Computed values

With r2SCAN+rVV10, we obtain for C7H5ClO3 (P21/c) an electrons per atom (filled shells, C 2p) of 2.6, a band centre from the valence band top (filled shells, C 2p) of -5.32 eV, an electrons per atom (filled shells, H 1s) of 0.6, a band centre from the valence band top (filled shells, H 1s) of -6.76 eV, an electrons per atom (filled shells, O 2p) of 4.7 and a band centre from the valence band top (filled shells, O 2p) of -4.98 eV.
With r2SCAN+rVV10, we obtain for C$_5$H$_8$FNO$_2$ (P2$_1$2$_1$2$_1$) an electrons per atom (filled shells, N 2p) of 3.6, a band centre from the valence band top (filled shells, N 2p) of -6.72 eV, an electrons per atom (filled shells, F 2p) of 5.4 and a band centre from the valence band top (filled shells, F 2p) of -4.58 eV.